Crystal, Symmetry, System, Functional, Remark, Result, expt.
orthorhombic perovskite BaZrS3, -, -, revPBE, "of the electrons alone, at long wavelengths", index of refraction (n) 3.03; birefringence 0.0318, -
orthorhombic LiFePO4, Pnma, -, DFT (PBE), "of the electrons alone, at long wavelengths", index of refraction (n) 1.95; birefringence 0.122, "refractive index = 1.702 (triphylite, at 589 nm, greatest principal value), size of the birefringence = 0.008 (triphylite)"
rhombohedral Pb25Mg7Se8S24, R3m, -, "r2SCAN, of the electrons alone, at long wavelengths", -, index of refraction (n) 3.398; birefringence 0.013, -
scheelite-type SrMoO4, I41/a, on the r2SCAN+D4 structure, DFT (r2SCAN), "of the electrons alone, at long wavelengths", index of refraction (n) 1.87; birefringence 0.00236, refractive index = 1.91 (at 589 nm)
double perovskite Sr2AlNbO6, -, -, PBE0, "of the electrons alone, at long wavelengths", index of refraction (n) 2.00; birefringence 0.000, -
cubic BaSnO3, Pm-3m, -, DFT (r2SCAN), "of the electrons alone, at long wavelengths", index of refraction (n) 2.08, "refractive index = 1.92 (single crystal, at 1800 nm, melt-grown)"
powellite (CaMoO4), -, -, hybrid DFT (HSE06), "of the electrons alone, at long wavelengths", index of refraction (n) 1.87; birefringence 6.11e-05, "refractive index = 1.97, size of the birefringence = 0.011 (powellite, at 589 nm)"